First-principles data

monoclinic SrAg2SiSe2S2 (space group C2, monoclinic) by r²SCAN → cell volume (Z = 2) 377.6 Å³, volume per atom 23.60 Å³
In5AlAs2Sb4 (space group P3m1) by r2SCANh → unit cell volume 378.9 Å³, number of formula units Z 1
tetragonal CeCoIn5 (space group P4/mmm, tetragonal) by PBE+D3 → cell volume 156.5 Å³, number of formula units Z 1
orthorhombic Ba3ThSe7 (space group Imm2, orthorhombic) by GGA-PBE → unit cell volume (Z = 2) 710.8 Å³